First-principles data

* glassy FeNbB (atomic ratio Fe:Nb:B = 74:11:15): r2SCAN meta-GGA (remark: a learned potential made the glass) mass per unit volume 7.61 g cm⁻³
* CoTiTaO6 (space group P4_2nm): r²SCAN+U theoretical density 6.86 g cm⁻³, formation energy with SOC -2.633 eV per atom
* Mg3ZnSe4 (space group Pmn2_1): r2SCAN meta-GGA theoretical density 3.71 g cm⁻³, decomposition energy ΔEd (compound minus competing phases) 10 meV/atom, cohesive energy 3.40 eV per atom
* Ta4Se9 (space group Cmcm): r²SCAN+rVV10 theoretical density 7.91 g cm⁻³, decomposition energy ΔEd (compound minus competing phases) 35 meV/atom, cohesive energy 5.29 eV per atom, DOS(EF) 0.23 per eV per atom